According to HISS, CdHg4Se3Te2 (space group Cm) has a unit cell volume of 620.3 Å³ and a number of atoms in the cell of 20.
At the r2SCAN level, Ga5PAs2Sb2 (space group R3m) shows a unit cell volume (hexagonal axes) of 739.0 Å³ and a number of formula units Z of 3.
According to PBEsol, GdTeSe2O (space group P4/nmm) has a unit cell volume of 218.5 Å³ and a number of formula units Z of 2.
At the PBEsol level, InBNAs (space group R3m) shows a unit cell volume (hexagonal axes, Z = 3) of 159.2 Å³.
According to PBE, Cd2AsCl (space group P3m1) has a unit cell volume of 125.3 Å³ and a number of atoms in the cell of 4.
According to r2SCAN, MnAlO3 (space group Pna21) has a unit cell volume of 395.6 Å³, a number of formula units Z of 8 and a volume per atom of 9.890 Å³.
According to r2SCAN+rVV10, C7H13N13O5 (space group P-1) has a unit cell volume of 709.8 Å³ and a number of atoms in the cell of 76.
At the HSE06 level, CoBiS (space group Pmn21) shows a unit cell volume (Z = 2) of 108.4 Å³.
At the GFN1-xTB (tight binding) level, WMo3S4Se4 (space group Pm) (remark: doubtful: it relaxed to a cell whose proportions differ from the given one's by over 8%) shows a unit cell volume (12 atoms) of 222.8 Å³.
At the r2SCAN+U level, Mg2MnSbO6 (space group P1) shows a unit cell volume of 106.1 Å³ and a number of atoms in the cell of 10.
At the PBEsol level, PdNiSi4 (space group R-3m) shows a unit cell volume (hexagonal axes, 36 atoms) of 521.2 Å³ and a volume per atom of 14.48 Å³.
According to MACE-MPA-0 (machine-learned potential), Si2N2O (space group Cmc21) has a unit cell volume (20 atoms) of 243.9 Å³ and a volume per atom of 12.20 Å³.
At the LDA level, MgCdCl2Br2 (space group Cm) shows a unit cell volume of 287.9 Å³, a number of atoms in the cell of 12 and a volume per atom of 23.99 Å³.
According to r2SCAN, tetradymite-type Hf2PTe2 has a unit cell volume (hexagonal axes) of 385.1 Å³ and a number of formula units Z of 3.
At the r2SCAN+rVV10 level, Zr2SnO2 (space group I4/mmm) shows a unit cell volume (Z = 2) of 158.3 Å³.
At the r2SCAN level, Sc3ZrAg2 (space group P4/mmm) shows a unit cell volume of 127.1 Å³ and a number of formula units Z of 1.
At the r2SCAN+rVV10 level, CsAgTe3 (space group C2/c) shows a unit cell volume (20 atoms) of 749.4 Å³.
According to r2SCAN, Mn2AuTe6 (space group Pnnm) has a unit cell volume (18 atoms) of 522.0 Å³.
At the PBE level, fergusonite yttrium orthotantalate (space group C2/c) shows a unit cell volume of 301.0 Å³ and a number of atoms in the cell of 24.
According to HSE06+D3, AgNCO (space group Cmcm) has a unit cell volume of 254.6 Å³, a number of atoms in the cell of 16 and a volume per atom of 15.91 Å³.
At the r2SCAN+U level, lanthanum ferroborate (LaFe3(BO3)4) (space group R32) shows a unit cell volume (hexagonal axes) of 619.2 Å³, a number of atoms in the cell of 60 and a volume per atom of 10.32 Å³.
According to r2SCAN, Ta5SiC6 (space group P31m) has a unit cell volume (Z = 1) of 151.2 Å³.
According to r2SCAN, hcp Tc (space group P63/mmc) has a unit cell volume of 28.40 Å³, a number of atoms in the cell of 2 and a volume per atom of 14.20 Å³.
At the PBE+D3(BJ) level, SnMgO2 (space group P4mm) shows a unit cell volume (4 atoms) of 68.75 Å³.